Crystal & Space group & System & Functional & Result \\
\hline
MnPdP & Pmmn, no. 59 & up-down-up-down spin configuration & DFT-PBEsol & magnetic moment 0.00 Bohr magnetons per atom \\
SrPtAu$_{11}$ & P$\bar{1}$, no. 2 & neutral gold-site vacancy (site 2 of 7), 26-atom host supercell, chemical potentials taken from the elemental phases & MACE-MPA-0 (machine-learned potential) & formation enthalpy 0.60 eV \\
Ca$_2$Ag$_3$RuO$_6$ & C2/m, no. 12 & - & DFT (r2SCAN) & bulk modulus B$_0$ 103 GPa \\
Zn$_3$BeS$_4$ & I$\bar{4}$2m, no. 121 & - & an independent-particle absorption spectrum (r2SCAN, shifted to HSE06's gap) & computed offset of the absorption edge above E$_g$ 0.04 eV \\